Calculated properties

formula & space group & theory & result \\
\hline
LaYAuPd & F-43m & r2SCAN meta-GGA & cell volume V (Z = 4) 386.3 Å³ \\
NiYbB$_4$ & Pbam & r2SCAN meta-GGA & cell volume V 222.7 Å³; number of atoms in the cell 24 \\
SrZn2MoN4 & P3121 & r2SCAN meta-GGA & cell volume V 326.4 Å³; number of formula units Z 3 \\
Co$_{11}$Mn$_4$Ge$_5$ & I4/m & r2SCAN meta-GGA & cell volume V 462.8 Å³; number of atoms in the cell 40 \\